Computed values

formula; symmetry; system; functional; remark; result
Ta4NbC5; I4/m, #87; (001) face, slab thickness = 8.9 Å; HSE12s; doubtful; D(E) averaged from about 0.2 eV below to about 0.2 eV above EF 0.209 states/eV per atom
NiRh2Zn8; Immm, #71; -; r²SCAN; -; "occupation n_3d per Ni atom 9.1; mean energy of the filled nickel 3d states measured from the Fermi level -1.83 eV; occupation n_4d per Rh atom 8.9; mean energy of the filled rhodium 4d states measured from the Fermi level -2.38 eV; occupation n_3d per Zn atom 10; mean energy of the filled zinc 3d states measured from the Fermi level -7.51 eV"
BaAl2Te2Se2; Cccm; electrons; r²SCAN + SOC; -; "thermopower S with 1e+18 carriers/cm³ at 300 K -389 μV K⁻¹; thermopower S with 1e+19 carriers/cm³ at 300 K -200 μV K⁻¹; thermopower S with 1e+20 carriers/cm³ at 300 K -63 μV K⁻¹; thermopower S with 1e+21 carriers/cm³ at 300 K -41 μV K⁻¹"
Ba2SeS; R-3m, #166; (10-14) face, top layer Ba2SeS, then Ba2SeS, from the bulk band edges; HSE; -; E_vac − E_CBM 1.97 eV
TiRu3Be8; P3m1, #156; compare: mixture; LDA; -; "V_LDA 9.28 A^3/atom; formation energy in the local density approximation -0.426 eV/atom"
PuPO4; P21/c; -; r²SCAN; -; "electron effective mass at 5° from the c axis 24 mₑ; electron effective mass along the b axis 40 mₑ"
Er5Pd2In4; Pbam, #55; -; r²SCAN; -; product of resistivity and electron mean free path along the least favourable axis 46.1 ×10⁻¹⁶ Ω m²
BaBe2As2; I4/mmm, #139; -; r²SCAN; -; "mn* parallel to the (001) plane 0.35 mₑ; electron effective mass along the c axis 2.8 mₑ"
Zr2Al2O7 glass; -; Nb replacing Zr; HSE; "this method missed its lab check; a learned potential made the glass; only 3 of 6 sites gave a value"; standard deviation of the site distribution of vertical levels for the 0 to -1 transition, referenced to the valence band top 0.16 eV
MgAg3; P63/mmc, #194; -; r²SCAN; -; "occupation n_4d per Ag atom 9.9; mean energy of the filled silver 4d states measured from the Fermi level -5.05 eV"
NiAuSn; I4/mmm, #139; ε_[100] = +0.75%, uniaxial; HISS+SOC; -; D(E) averaged from about 0.2 eV below to about 0.2 eV above EF 0.402 states/eV per atom
zinc-blende SiGe; F-43m; -0.5% uniaxial strain along [110]; GFN1-xTB (tight binding); -; "E(ε) − E(0) 0.122 meV/atom; σ (uniaxial, tension positive) -0.541 GPa"